We ran r²SCAN on trigonal Nb6C5 (P3112) and found that its free-carrier plasma frequency is 2.55 eV, its vF,rms is 3.04 ×10⁵ m/s, its resistivity–mean free path product (ρλ) is 25.5 ×10⁻¹⁶ Ω m², its lowest plasma frequency ωp is 2.15 eV, its largest intraband plasma frequency is 2.73 eV and its ρλ product along the best axis is 22.3 ×10⁻¹⁶ Ω m².